DFT results

compound & symmetry & method & remark & hole eff. mass (directional harmonic avg.) [m_0] \\
\hline
tetragonal BiInNb2O8 & #82 & DFT (PBEsol) & - & 1.597 \\
monoclinic Ba3Pb2S6Sn & #5 & r2SCAN meta-GGA & doubtful & 1.020 \\